With r²SCAN+rVV10, we obtain for C8H7KO2Se (P21/c) a formation energy of -0.29 eV/atom.
Calculations on the thallium cadmium molybdenum fluoride TlCdMoF6 (#163) with r²SCAN+U yield a sizes of spin moments (with spin-orbit coupling, Mo) of 1.76 μB and a net spin moment (with spin-orbit coupling) of 3.00 μB per formula unit.
With r²SCAN, we obtain for Ca2Ni6SiB (R-3m) a permittivity at 633 nm (ε1) of -6.2 and a permittivity at 633 nm (ε2) of 16.
With r²SCAN, we obtain for La3Cu2Al7 (R-3m) a field gradient Vzz (Cu) of -0.92 ×10²¹ V/m², a field gradient's asymmetry (Cu) of 0.00, a quadrupole coupling size (Cu) of 4.89 MHz and a highest NQR line (Cu) of 2.45 MHz.
Calculations on the (10-11) surface plane of sodium tin nitride NaSnN (#186) with r²SCAN+rVV10 (remark: may be polar) yield a surface energy of 1.00 J/m2.
Calculations on Cr2MnFeAl2 (P4mm) with r²SCAN yield a states at the Fermi level of 0.44 per eV per atom.
Calculations on the lanthanum bismuth telluride LaBi3Te6 (#11) with r²SCAN+rVV10 yield an elastic constant (C46) of 3.7 GPa.
With r²SCAN, we obtain for the La-Rh-Au compound La2Rh2Au3 (#12) a resistivity times mean free path along worst axis of 29.9 ×10⁻¹⁶ Ω m².